ZnCu in P63/mmc / DFT-LDA (remark: doubtful) / mean Fermi velocity: 10.13 10⁵ m/s
trigonal TiW2 in P-3m1 / MACE-MPA-0 (machine-learned potential) / volume: 16.1 Å³/atom
monoclinic Pb4Er4HgS11 in C2/m, temperature: 300 / Boltzmann equation in r2SCAN / mean width of the phonons, as a share of their frequency, at 300 K by the Boltzmann equation in r2SCAN: 17.8 %
H-phase Ti2AlN / r2SCAN+rVV10 / volume: 13.0 Å³/atom